Simulation summary

- β-iron disilicide: PBE magnetic moment per atom 0.00 μB per atom
- C20H12Cd3N14S6 [P-1]: r2SCAN+rVV10 effective mass of electrons 30.00 m_0
- Cu2MnCr3O8 [R-3m]: r2SCAN+U interband imaginary permittivity ε″ at 3 eV 1.8, interband imaginary permittivity ε″ at 5 eV 4.4
- BaPt2Cu3 [P6/mmm]: PBEsol bulk modulus B0 118 GPa
- KSmF4 [Pnma], 600 K: r2SCAN median speed of heat-carrying phonons along the lowest-κ direction 1.8 km/s, median lifetime of the phonons responsible for heat conduction along the hardest heat-flow direction 5.5 ps
- helvite (Be3Mn4Si3O12S), 300 K: r2SCAN+U median free path ℓ of the phonons that carry heat 180 nm, median phonon group velocity (heat-carrying modes) 3.4 km/s, median lifetime of the phonons responsible for heat conduction 40 ps
- TaNb2B2 [P4/mbm]: r2SCAN ε1 at 633 nm 5.2, ε″(633 nm) 24
- Zn2SnSiN4 [I-4], electron carriers: HSE06 + SOC Seebeck coefficient (1e+18 cm⁻³ doping, 600 K) -400 μV/K, Seebeck coefficient (1e+19 cm⁻³ doping, 600 K) -210 μV/K, Seebeck coefficient (1e+20 cm⁻³ doping, 600 K) -70 μV/K
- Rb2MnGeCl6 [Fm-3m]: r2SCAN+U+rVV10 E_hull 33 meV per atom, crystal density 3.16 g cm⁻³
- rock-salt ZrN [Fm-3m]: r2SCAN density of states within about 0.4 eV of the Fermi energy 0.308 states/eV per atom
- Mn2Fe4Ga2C [P4/mmm]: r2SCAN gallium 4p occupation number per atom 2.7, occupied Ga 4p band center relative to the Fermi level -3.83 eV, carbon 2p occupation number per atom 3.5, occupied C 2p band center relative to the Fermi level -5.24 eV
- CrHfNbO6 [P42nm]: r2SCAN+U site-averaged Cr spin moment (incl. induced contributions) 3 μB
- Zn2Si2SbAs3 [C2]: r2SCAN Bader partial charge averaged over Zn sites 0.53 e, Bader partial charge averaged over Si sites 0.96 e, Bader partial charge averaged over Sb sites -0.28 e, Bader partial charge averaged over As sites -0.89 e
- Cu2GaAlS4 [I-4], (110) surface, top layer CuGaS2, then CuAlS2, from the bulk band edges: HSE06 surface electron affinity (EA) 3.54 eV
- Na2Sm2Ti3O10 [I4/mmm]: r2SCAN effective hole mass parallel to the ab plane 2.0 m_0, hole eff. mass (c direction) 36 m_0
- SrCu2GaAl [Imm2]: r2SCAN electric field gradient Vzz at Sr -1.91 ×10²¹ V/m², EFG asymmetry parameter η at the Sr site 0.25, magnitude of e²qQ/h at the Sr site 14.1 MHz, highest pure quadrupole resonance frequency of strontium 2.34 MHz, electric field gradient Vzz at Ga -3.67 ×10²¹ V/m², EFG asymmetry parameter η at the Ga site 0.13